crystal & space group & theory & volume of the unit cell (hexagonal axes) [Å³] & number of atoms in the cell \\
\hline
CrRbSe$_2$ & R$\bar{3}$m & DFT (PBEsol) & 285.8 & 12 \\